[r²SCAN+U] double perovskite Ca2CoO6Te: net moment per formula unit = 0.00 μB
[PBEsol] K2MoOF5 (I4mm) (remark: another spin order may be lower): net magnetic moment = 1.00 μB per formula unit
[WC] CuNi (Pm-3m): magnetic moment = 0.15 μB per formula unit
[r2SCAN] Y2AgIn2 (Cm): total spin moment = 0.3 μB per formula unit
[PBEsol] Ba3CdN (P63/mmc): net moment = 0.53 μB/formula unit
[r²SCAN+D4] perovskite F3MnRb (Pm-3m) (remark: in its own antiferromagnetic order): total spin moment per formula unit = 0.00 μB
[r2SCAN] Cs5Au5HgBi4 (P2/m): total magnetic moment = 0.00 μB/formula unit
[r2SCAN] Co3NiSn2 (P4/mmm): magnetic moment per formula unit = 4.56 μB